Calculated properties

r²SCAN run on B3 Li1 S6 Sr1 (No. 9) finished: optical dielectric constant = 4.07, ε_ion = 2.91, refractive index n = 2.02, refractive index anisotropy (Δn) = 0.370, reflectivity below the band gap = 0.114, clamped-ion polarisability = 28.1 Å³ per formula unit
r²SCAN run on Ta8 W1 (No. 139) finished: square root of the c-axis mean-square displacement (MSD) of Ta at 298 K = 0.062 Å, root-mean-square displacement of tantalum perpendicular to the c axis at 298 K = 0.065 Å, square root of the c-axis mean-square displacement (MSD) of W at 298 K = 0.056 Å, root-mean-square displacement of tungsten perpendicular to the c axis at 298 K = 0.061 Å
r²SCAN run on C6 Mg1 N6 Na4 S6 (No. 163) finished: highest infrared-active longitudinal optical mode frequency = 2173 cm⁻¹
rev-vdW-DF2 run on Hf1 Ir2 Sc2 (No. 164), under uniaxial strain of +0.75% in the [11-20] direction finished: density of states within about 0.2 eV of the Fermi energy = 0.589 states/eV per atom
OFR2 run on Pd2AgCu3 (I4/mmm), I4/mmm order with 67% unlike pairs finished: density of states within about 0.4 eV of the Fermi energy = 0.299 states/eV per atom
PET-OMat-S (machine-learned potential) run on NiLi3 (P4/mmm) finished: bulk modulus = 30 GPa
r2SCAN+rVV10 shifted to the HSE06 gap run on C28H22CuN4O6 (No. 2) finished: refractive index at 589 nm in a direction 40° from the a axis = 1.65, n (λ = 589 nm, E at 21° to b) = 1.90, refractive index (589 nm, 22° from c) = 2.29
r²SCAN run on In2 Sn4 Sr3 (No. 12), 119Sn Mössbauer spectroscopy finished: mean isomer shift δ with respect to CaSnO3 or SnO2 = 2.09 mm/s
r2SCAN+U run on Cd1 Li1 O5 Pu1 (No. 15) finished: occupation n_2p per O atom = 4.6, oxygen 2p band centre (filled states only, valence band top at zero) = -2.19 eV
r²SCAN run on Mg2 Ru1 Zn1 (No. 44) (remark: metallic, and in good metals electrons carry most of the heat) finished: electronic part of the thermal conductivity at 300 K derived from the electrical resistivity via the W–F law = 37 W m-1 K-1, Pugh's ratio B/G = 2.00, longitudinal elastic wave velocity (vl) = 5.10 km/s, shear wave velocity = 2.80 km/s, Debye velocity = 3.12 km/s, Debye temperature TD = 371 K, minimum lattice thermal conductivity κ_min = 0.95 W m-1 K-1
r²SCAN run on Ruddlesden-Popper barium orthostannate (No. 139) finished: occupation n_5p per Ba atom = 5.9, barium 5p band centre (filled states only, valence band top at zero) = -10.52 eV, occupation n_5s per Sn atom = 0.6, tin 5s band centre (filled states only, valence band top at zero) = -6.10 eV, occupation n_5p per Sn atom = 0.9, tin 5p band centre (filled states only, valence band top at zero) = -3.41 eV
r²SCAN run on In1 Pd2 Pt6 (No. 12) finished: absorption cross section per unit volume of a small sphere in water from 400 to 700 nm = 15 μm²/μm³, absorption cross section per unit volume of a small sphere in water from 700 to 1350 nm = 2.9 μm²/μm³
r2SCAN+U run on MnSnSb2O8 (Cmmm), at 300 K finished: phonon thermal conductivity = 26 W m-1 K-1, isotopically pure lattice thermal conductivity = 26 W m-1 K-1, lattice thermal conductivity κL for 100 nm grains = 14 W m-1 K-1, thermal diffusivity of the lattice = 9.8 mm²/s, isochoric heat capacity per unit volume = 2.61 MJ/(m³ K), Cv-weighted anharmonic phonon linewidth as % of frequency = 0.93
GW (G0W0 from r2SCAN) run on monocalcium aluminate (CaAl2O4) (No. 11) finished: calculated minimum direct band gap = 8.22 eV, QP weight at the VBM = 0.82, CBM quasiparticle weight Z = 0.86
r²SCAN run on Ag1 In2 La3 S8 (No. 122) finished: calculated bandgap energy = 2.36 eV
r²SCAN run on As2 Ca1 Ni3 (No. 12) finished: calcium electric field gradient (Vzz) = -0.90 ×10²¹ V/m², calcium electric field gradient (EFG) asymmetry parameter = 0.35, magnitude of the Ca quadrupole coupling constant = 0.893 MHz, highest ν_NQR(Ca) = 0.189 MHz
r2SCAN+U run on Co1 F6 Fe1 Rb1 (No. 2) finished: electron effective mass for density of states calculations = 31 m_0, NC (300 K) = 4.4e+21 cm⁻³, energy separation to the next conduction band of the same spin = 0.03 eV, energy offset to the CBM of the other spin channel = 0.00 eV, mh = 8.8 m_0, hole density-of-states effective mass = 9.2 m_0
r²SCAN run on Al5 Ti3 (No. 65) finished: intrinsic resistivity at 300 K = 23.0 μΩ·cm
r2SCAN with HSE06 band edges run on Sn5W8O22 (P63/m), S on O's site, site 2a at 0 0 0.25 finished: trap level Et − Ev (2+/+) = 0.15 eV, trap depth Ec − Et (2+/+) = 2.21 eV, trap level Et − Ev (+/0) = 0.22 eV, trap depth Ec − Et (+/0) = 2.14 eV
r²SCAN run on B4 Fe1 Mg1 (No. 65) finished: bulk modulus = 207 GPa
r2SCAN+rVV10 run on HgZnTe2 (Pmn21) finished: zinc electric field gradient (Vzz) = -0.61 ×10²¹ V/m², zinc electric field gradient (EFG) asymmetry parameter = 0.75, magnitude of the Zn quadrupole coupling constant = 1.81 MHz, highest ν_NQR(Zn) = 0.498 MHz
r2SCAN + spin-orbit coupling run on Al3 Ir1 (No. 194), electron transport (remark: The undoped crystal's own electrons and holes change the coefficient by 10 μV/K or more up to 10²¹ per cm³ at 300 K, up to 10²¹ at 600 K and up to 10²¹ at 900 K, and the second set's often at heavier doping and lower temperature too. Those values hang on the overlap, and on giving electrons and holes the same relaxation time. HSE06 gives these bands no gap) finished: thermopower S with 1e+18 carriers/cm³ at 900 K = -7 μV/K, thermopower S with 1e+19 carriers/cm³ at 900 K = -7 μV/K, thermopower S with 1e+20 carriers/cm³ at 900 K = -7 μV/K, thermopower S with 1e+21 carriers/cm³ at 900 K = -7 μV/K
r²SCAN run on Nb6WMo5 (Immm) finished: CIE L* = 79, CIELAB a* = 3, b* coordinate in CIELAB colour space = -2, C*ab = 4
r²SCAN run on L10 NiPt (No. 123) finished: imaginary dielectric function ε2 (interband only) at 3 eV = 12, imaginary dielectric function ε2 (interband only) at 5 eV = 5.2